Simulation summary

r2SCAN run on monoclinic V₂PdO₆ in C2/c, #15 finished: distance to the next valence band = 0.53 eV